DFT results

Crystal	Method	Remark	Calculated Eg including tail states [eV]
amorphous Si0.42Y0.31La0.27O1.71	DFT-HSE06	a learned potential made the glass	5.636
amorphous Si75Al13Ta12 oxide	DFT-HSE06	a learned potential made the glass	4.959
amorphous SiTaOxNy (Si:Ta = 74:26, O:N = 86:14)	DFT-HSE06	a learned potential made the glass	3.767
amorphous SiTiOxNy (Si:Ti = 91:9, O:N = 71:29)	DFT-HSE06	a learned potential made the glass	3.266